Compound  Space group  Functional  Result
monoclinic Ru3Ni2Co2  #8  PBEsol+DMFT  Sommerfeld parameter γ 43.694 mJ/(mol K²)
triclinic PtTiS2Te2  #1  PBEsol+DMFT  Sommerfeld parameter γ 1.992 mJ/(mol K²)
cubic Li11NaP4  #221  r2SCAN+rVV10, quasi-harmonic to first order, at constant pressure, with the electrons' part, if any  constant-pressure heat capacity C_p at 300 K computed with the r2SCAN functional 360 J/(mol K)
hexagonal BiPd2Te  #187  PBEsol+DMFT  Sommerfeld parameter γ 4.156 mJ/(mol K²)